First-principles data

Compound & Space group & Method & Shear modulus [GPa] & Young's modulus [GPa] \\
\hline
CoO6Sr2Ta & #225 & r2SCAN+U & 121 & 300 \\